Calculations on CdSnO2 [Cm] with DFT-PBEsol yield a unit cell volume (24 atoms) of 440.8 Å³ and a volume per atom of 18.36 Å³.

With DFT-r2SCAN, we obtain for Cs3K3Br2ClI3 [Cm] a conventional cell volume (Z = 2) of 1093 Å³ and a volume per atom of 45.54 Å³.

With DFT-r2SCAN, we obtain for Na2LiAgSe2 [Ibam] a unit-cell volume of 501.1 Å³ and a number of formula units Z of 4.

With DFT-HSE06, we obtain for Fe5Al4Si [P4/mmm] (remark: doubtful: the cell isn't fully relaxed) a volume of the unit cell of 126.0 Å³ and a number of formula units Z of 1.

With TPSS, we obtain for Ag3PSe4 [P-43m] a unit cell volume (8 atoms) of 206.8 Å³.

Calculations on RuCu7 [Fm-3m] with DFT-PBEsol yield a unit cell volume (Z = 4) of 374.0 Å³ and a volume per atom of 11.69 Å³.

Calculations on Ca4SSe3 [Cmmm] with DFT-PBEsol yield a cell volume V of 392.3 Å³ and a number of formula units Z of 2.

Calculations on CsKZn2P2 [P-3m1] with DFT-PBEsol yield a volume of the conventional unit cell of 152.0 Å³ and a number of formula units Z of 1.

Calculations on Te2V2O9 [Fdd2] with DFT-PBE yield a conventional cell volume (104 atoms) of 1464 Å³.

Calculations on Sc12MgNi6 [Im-3] with DFT-r2SCAN yield a volume of the conventional unit cell (38 atoms) of 744.8 Å³.

Calculations on C12H4Sb2Se2 [P-1] with r2SCAN+D3(BJ) yield a cell volume V of 550.6 Å³ and a number of atoms in the cell of 40.

With SevenNet-0 (machine-learned potential), we obtain for YAlO3 [R32] a volume of the unit cell (hexagonal axes) of 351.0 Å³ and a number of formula units Z of 6.